Calculated properties

Y3AuN (space group Pm-3m) was studied in r²SCAN, where its magnetic moment equals 1.02 μB per formula unit.